tetragonal tantalum arsenide (TaAs) (space group I4$_{1}$md) was studied in PET-OMat-S (machine-learned potential), where its cell volume V (Z = 4) equals 141.1 Å³.

Within r²SCAN, BaCu4As2 (space group R-3m) is found to have a conventional cell volume (hexagonal axes, 21 atoms) of 375.5 Å³ and a volume per atom of 17.88 Å³.

Within GGA-PBEsol, tetragonal LuMn$_{2}$Sn$_{2}$ (space group I4/mmm) (remark: not the ground state) is found to have a unit cell volume of 193.1 Å³ and a number of formula units Z of 2.

monoclinic HgZn$_{3}$Te$_{4}$ (space group Cm) was studied in GGA-PBEsol, where its conventional cell volume equals 472.2 Å³, its number of atoms in the cell equals 16 and its volume per atom equals 29.52 Å³.

trigonal SnSeS (space group P$\bar{3}$m1) was studied in r2SCAN+rVV10, where its unit cell volume equals 148.0 Å³ and its number of formula units Z equals 2.

Within mBEEF, tetragonal Hf$_{2}$NbGe$_{2}$ (space group P4/mbm) is found to have a unit cell volume (Z = 2) of 175.2 Å³.

Within GGA-PBEsol, NbNi2Ag3Al2 (space group P3m1) is found to have a unit cell volume (Z = 1) of 121.1 Å³.

Within r²SCAN, trigonal VTaNbN$_{3}$ (space group P3m1) is found to have a volume of the unit cell (Z = 1) of 60.45 Å³ and a volume per atom of 10.07 Å³.

Within GGA-PBEsol, AuAg3In2 (space group P-6m2) is found to have a unit-cell volume (Z = 1) of 111.1 Å³.

hexagonal Mg$_{2}$PtCd (space group P6$_{3}$/mmc) was studied in DFT-LDA, where its volume of the unit cell equals 148.0 Å³ and its number of formula units Z equals 2.

monoclinic MgSn$_{2}$CdTe$_{4}$ (space group P2/m) was studied in r²SCAN, where its unit cell volume equals 239.4 Å³, its number of atoms in the cell equals 8 and its volume per atom equals 29.93 Å³.

half-Heusler ZrNiGe (space group F-43m) was studied in r2SCAN+rVV10, where its conventional cell volume equals 199.2 Å³, its number of atoms in the cell equals 12 and its volume per atom equals 16.60 Å³.